Simulation summary

Formula & Space group & Method & Unit cell volume (40 atoms) [Å³] \\
\hline
Cl$_{4}$Te & Fdd2, orthorhombic & r2SCAN+rVV10 & 1177 \\